DFT results

RbTi2Cl7 in No. 11 by r²SCAN+U+rVV10 -> AFM ordering temperature (TN) 3.4 K, molecular-field ordering temperature 69 K, Curie-Weiss temperature θCW -58 K, spin-wave bandwidth 21 meV, maximum magnon velocity v_max 8.3 km s⁻¹, minimum magnon velocity v_min 0.82 km s⁻¹